First-principles data

r²SCAN+rVV10 gives cesium dichlorobromide (CsBrCl2) in #62 a mean refractive index change per unit pressure of 55.43 10⁻³ per GPa, a largest stress-optical coefficient of 134.5 per TPa, a maximum acousto-optic figure of merit M2 for longitudinal waves of 146.21 10⁻¹⁵ s³/kg and a largest Brillouin scattering figure of merit n⁷p²/ρv of 1635.7 10⁻⁹ m² s/kg.
r²SCAN+rVV10 predicts that ordered K0.5Na0.5SbS2 in #5 has a mean refractive index change per unit pressure of 75.02 10⁻³ per GPa, a largest stress-optical coefficient of 129.5 per TPa, a maximum acousto-optic figure of merit M2 for longitudinal waves of 305.61 10⁻¹⁵ s³/kg and a largest Brillouin scattering figure of merit n⁷p²/ρv of 6236.3 10⁻⁹ m² s/kg.
r²SCAN gives lead(II) oxide (PbO) in #198 a mean refractive index change per unit pressure of 43.40 10⁻³ per GPa, a largest stress-optical coefficient of 25.59 per TPa, a maximum acousto-optic figure of merit M2 for longitudinal waves of 115.88 10⁻¹⁵ s³/kg and a largest Brillouin scattering figure of merit n⁷p²/ρv of 745 10⁻⁹ m² s/kg.
r²SCAN+rVV10 predicts that Cl4 K1 Tl1 in #88 has a mean refractive index change per unit pressure of 37.33 10⁻³ per GPa, a largest stress-optical coefficient of 48.5 per TPa, a maximum acousto-optic figure of merit M2 for longitudinal waves of 45.51 10⁻¹⁵ s³/kg and a largest Brillouin scattering figure of merit n⁷p²/ρv of 431.1 10⁻⁹ m² s/kg.
r²SCAN+rVV10 predicts that Fr2 Li1 O4 V1 in #36 has a mean refractive index change per unit pressure of 17.95 10⁻³ per GPa, a largest stress-optical coefficient of 5.75 per TPa, a maximum acousto-optic figure of merit M2 for longitudinal waves of 19.76 10⁻¹⁵ s³/kg and a largest Brillouin scattering figure of merit n⁷p²/ρv of 199 10⁻⁹ m² s/kg.
r²SCAN+rVV10 predicts that Cl2 In1 Tl1 in #11 has a mean refractive index change per unit pressure of 74.85 10⁻³ per GPa, a largest stress-optical coefficient of 61.06 per TPa, a maximum acousto-optic figure of merit M2 for longitudinal waves of 350.1 10⁻¹⁵ s³/kg and a largest Brillouin scattering figure of merit n⁷p²/ρv of 4095.2 10⁻⁹ m² s/kg.
r²SCAN+rVV10 gives ordered K0.5Na0.5MgAs in #99 a mean refractive index change per unit pressure of -9.92 10⁻³ per GPa, a largest stress-optical coefficient of 20.28 per TPa and a maximum acousto-optic figure of merit M2 for longitudinal waves of 12.97 10⁻¹⁵ s³/kg.
r²SCAN+rVV10 gives TlReO4 in I41/a a mean refractive index change per unit pressure of 47.68 10⁻³ per GPa, a maximum acousto-optic figure of merit M2 for longitudinal waves of 128.4 10⁻¹⁵ s³/kg and a largest Brillouin scattering figure of merit n⁷p²/ρv of 1202.9 10⁻⁹ m² s/kg.
r²SCAN gives Tl3PO4 in P63 a mean refractive index change per unit pressure of 101.55 10⁻³ per GPa, a largest stress-optical coefficient of 33.63 per TPa, a maximum acousto-optic figure of merit M2 for longitudinal waves of 267.89 10⁻¹⁵ s³/kg and a largest Brillouin scattering figure of merit n⁷p²/ρv of 1609.2 10⁻⁹ m² s/kg.
r²SCAN predicts that Cl4 K2 Mg1 in #139 has a mean refractive index change per unit pressure of 13.96 10⁻³ per GPa, a largest stress-optical coefficient of 3.9 per TPa and a maximum acousto-optic figure of merit M2 for longitudinal waves of 3.70 10⁻¹⁵ s³/kg.
r²SCAN+rVV10 predicts that Ba1 Mg1 Te2 in #166 has a mean refractive index change per unit pressure of 13.85 10⁻³ per GPa, a largest stress-optical coefficient of 22.4 per TPa, a maximum acousto-optic figure of merit M2 for longitudinal waves of 17.88 10⁻¹⁵ s³/kg and a largest Brillouin scattering figure of merit n⁷p²/ρv of 563.3 10⁻⁹ m² s/kg.
r²SCAN+rVV10 gives Be1 Na1 P1 in #194 a mean refractive index change per unit pressure of 9.17 10⁻³ per GPa, a largest stress-optical coefficient of 15.74 per TPa, a maximum acousto-optic figure of merit M2 for longitudinal waves of 18.6 10⁻¹⁵ s³/kg and a largest Brillouin scattering figure of merit n⁷p²/ρv of 628 10⁻⁹ m² s/kg.